DFT results

Task: estimate the r2SCAN+rVV10 result for cubic NdCd(100) with a tetragonal CoPt(001) overlayer.
Answer: work of separation W_sep 4.19 J m⁻², shortest nearest-neighbour distance across the interface 2.93 Å and ΔΦ (film relative to the substrate) 2.30 eV

Task: estimate the r2SCAN result for Re2FeSn3 in Cmmm (remark: doubtful).
Answer: lowest zone-centre optic mode frequency (negative when imaginary) 40.92 cm-1